1. Ga6PtCa2 (space group P-3m1): r2SCAN meta-GGA unscreened Drude plasma energy 4.94 eV, unscreened plasma energy (minimum over polarisation directions) 4.82 eV, lowest plasmon excitation energy 14.03 eV, localised surface plasmon Q factor (−ε_1/ε_2) for 633 nm light 0.70, solar absorptivity of the opaque material 32 %, visible transmittance T_vis at a film thickness of 10 nm 24 %
2. Ni5Si2P3 (space group Pbca): r2SCAN meta-GGA unscreened Drude plasma energy 2.54 eV, unscreened plasma energy (minimum over polarisation directions) 1.71 eV, lowest plasmon excitation energy 20.81 eV, solar absorptivity of the opaque material 44 %, visible transmittance T_vis at a film thickness of 10 nm 24 %, bandwidth of hyperbolic dispersion 0.00 eV
3. Zn2AuSc3 (space group P-3m1): r2SCAN meta-GGA unscreened Drude plasma energy 4.28 eV, unscreened plasma energy (minimum over polarisation directions) 3.78 eV, lowest plasmon excitation energy 13.42 eV, localised surface plasmon Q factor (−ε_1/ε_2) for 633 nm light 0.00, solar absorptivity of the opaque material 47 %, visible transmittance T_vis at a film thickness of 10 nm 35 %
4. Zr6IrAu (space group I4/mmm): r2SCAN meta-GGA unscreened Drude plasma energy 3.49 eV, unscreened plasma energy (minimum over polarisation directions) 3.08 eV, lowest plasmon excitation energy 16.03 eV, localised surface plasmon Q factor (−ε_1/ε_2) for 633 nm light 0.34, solar absorptivity of the opaque material 36 %, visible transmittance T_vis at a film thickness of 10 nm 21 %